First-principles data

formula; space group; system; method; phonon thermal conductivity (κ_ph) [W m⁻¹ K⁻¹]; κ_lat without phonon-isotope scattering [W m⁻¹ K⁻¹]; lattice thermal conductivity at a grain size of 100 nm [W m⁻¹ K⁻¹]; lattice component of thermal diffusivity [mm²/s]; volumetric heat capacity at constant volume [MJ/(m³ K)]; heat-capacity-weighted relative anharmonic linewidth (% of phonon frequency)
KNaGeO3; Pna21; at 300 K; DFT-r2SCAN; 1.5; 1.6; 1.4; 0.68; 2.28; 4.2